First-principles data

Compound & Symmetry & Method & Result \\
\hline
BaAl4Se7 & Pc & r2SCAN+rVV10 and r2SCAN & elastic tensor component C44 8.3 GPa; elastic tensor component C55 22.5 GPa; elastic tensor component C66 18.3 GPa; elastic tensor component C15 -0.2 GPa; elastic tensor component C25 0.6 GPa; elastic tensor component C35 -0.6 GPa \\
BaMgIrO6 & P312 & r2SCAN meta-GGA & elastic tensor component C11 142 GPa; elastic tensor component C12 73.2 GPa; elastic tensor component C13 45.6 GPa; elastic tensor component C33 81.0 GPa; elastic tensor component C44 28.8 GPa; elastic tensor component C15 -15.2 GPa \\
Sn4Sb3 & R-3m & r2SCAN+rVV10 & B0 48 GPa \\
La2Ru2Ga2C & C2/m, monoclinic & r2SCAN meta-GGA & real dielectric function ε1(633 nm) 6.0; imaginary part of the relative permittivity at 633 nm 18 \\